Computed values

formula  symmetry  functional  E_f [eV per atom]
ZrAs  Fm-3m, no. 225  DFT (r2SCAN)  -1.27
Ru2NiZrB  P4/mmm, no. 123  DFT (r2SCAN)  -0.50
NiCuSi  P63/mmc  DFT (r2SCAN)  -0.27
Zn4CrHf  F-43m, no. 216  DFT (r2SCAN)  -0.13
NpAuSrTe3  Cmcm, no. 63  r2SCAN+rVV10  -1.26
Ir2NiO6  P321, no. 150  r2SCAN+U  -0.98
CuNiSr2As2  P-6m2, no. 187  MACE-MPA-0 (machine-learned potential)  -0.80
ordered In0.8Ga0.2N  Cmc21, no. 36  DFT (r2SCAN)  -0.19